r2SCAN meta-GGA run on Nb3Mo2Ru (space group #65) finished: energy above hull = 3 meV/atom, cohesive energy = 6.38 eV/atom, states at Fermi level = 0.57 per eV per atom, unenhanced Sommerfeld coefficient = 8.10 mJ/(mol K²), density = 9.66 g/cm³